DFT results

Formula & Space group & Functional & Remark & Result \\
\hline
triclinic SrWN$_{3}$ & P1 & DFT (r2SCAN) & - & total magnetic moment 0.00 μB/formula unit \\
tetragonal CePt$_{2}$Al$_{2}$ & P4/nmm & DFT (PBE) & - & net magnetic moment 0.00 μB/formula unit \\
orthorhombic Ca$_{2}$Rh$_{3}$Bi$_{4}$ & Fmmm & DFT (r2SCAN) & - & total magnetic moment 0.73 μB per formula unit \\
orthorhombic Ca$_{2}$MgPN & Ima2 & DFT (r2SCAN) & - & net moment 0.00 μB/formula unit \\
monoclinic VAsO$_{4}$F & C2/c & PBE+U & other calculations of this phase find no net moment & magnetic moment per formula unit 1.00 μB \\
Ca8O7(O2) & Immm & r2SCAN+rVV10 & - & total magnetic moment 0.00 μB/formula unit \\
triclinic NiV$_{2}$O$_{6}$ & - & DFT (r2SCAN) & - & magnetic moment 0.00 μB per formula unit \\
cubic Mn$_{3}$Fe$_{8}$Si$_{5}$ & Pm$\bar{3}$m & DFT (r2SCAN) & - & magnetic moment per formula unit 0.00 μB \\
monoclinic KNaSn$_{2}$O$_{3}$ & Cm & DFT (PBEsol) & - & total magnetic moment 0.00 μB/formula unit \\
rhombohedral SrLaTa$_{2}$O$_{3}$N$_{3}$ & R32 & hybrid DFT (HSE06) & - & total magnetic moment per formula unit 0.00 μB \\
rhombohedral Li$_{3}$LaO$_{3}$ & R$\bar{3}$ & HSEsol & - & net magnetic moment 0.00 μB/formula unit \\
monoclinic MnSbSe$_{2}$I & C2/m & SCAN & other calculations of this phase find no net moment & total magnetic moment 5.0 μB per formula unit \\
monoclinic MgTiI$_{4}$ & P2/m & r2SCAN+U+rVV10 & - & net moment 0.00 μB/formula unit \\
tetragonal NbCo$_{2}$Fe & P4/mmm & rVV10 & not the ground state & magnetic moment 5.27 μB per formula unit \\
Mg2HgS3 & Fdd2 & r2SCAN+rVV10 & - & magnetic moment 0.00 μB/formula unit \\
orthorhombic Sb$_{4}$Te$_{3}$Se$_{3}$ & Pmc2$_{1}$ & r2SCAN+rVV10 & - & net magnetic moment per f.u. 0.00 Bohr magnetons \\
triclinic GaNb$_{7}$O$_{12}$ & P1 & DFT (r2SCAN) & - & total spin moment 0.00 μB/formula unit \\
LiIr & Pmmn & DFT (r2SCAN) & - & net magnetic moment 0.00 μB per formula unit \\
monoclinic Ag$_{2}$ZnSnSe$_{2}$S$_{2}$ & C2 & r2SCAN+rVV10 & - & net magnetic moment 0.00 μB per formula unit \\
cubic Mn$_{3}$Si & Fm$\bar{3}$m & SCAN+rVV10 & - & magnetic moment 6.93 μB per formula unit \\
orthorhombic LiNiRuO$_{4}$ & Imma & r2SCAN+U & - & magnetic moment 1.00 μB per formula unit \\
orthorhombic Mn$_{2}$PtPd & Pmmm & DFT (PBEsol) & not the ground state & total magnetic moment 8.68 μB/formula unit \\
TiAgCo2 & P4/mmm & r2SCAN+SOC & doubtful; another spin order may be lower & net magnetic moment per f.u. 0.94 Bohr magnetons \\
Ca4Se3Cl2 & R-3m & r2SCAN+rVV10 & - & total spin moment 0.00 μB per formula unit \\
thortveitite-type Sc$_{2}$Ge$_{2}$O$_{7}$ & C2/m & DFT (r2SCAN) & - & magnetic moment 0.00 μB/formula unit \\
trigonal ReMoSSe$_{3}$ & P3m1 & PBE+D3(BJ) & - & magnetic moment per formula unit 0.02 μB \\
tetragonal Ba$_{9}$Sn$_{4}$O$_{17}$ & I$\bar{4}$ & DFT (r2SCAN) & - & total magnetization 0.00 μB per formula unit \\
monoclinic Li$_{12}$MnO$_{7}$ & C2 & r2SCAN+U & - & total spin moment per formula unit 0.00 μB \\
orthorhombic BaMnF$_{5}$ & P2$_{1}$2$_{1}$2$_{1}$ & r2SCAN+U & the magnetic order is undecided & net magnetic moment per f.u. 4.00 Bohr magnetons \\
tetragonal V$_{7}$Fe$_{17}$Ga$_{4}$Al$_{4}$ & P4/mmm & DFT (r2SCAN) & the magnetic order is undecided & total spin moment 11.03 μB per formula unit \\
tetragonal MnInGe & I4mm & SCAN+rVV10 & another spin order may be lower & total spin moment 3.18 μB per formula unit \\
tetragonal BaY$_{2}$PdO$_{5}$ & P4/mbm & HSEsol & - & magnetic moment 0.00 μB per formula unit \\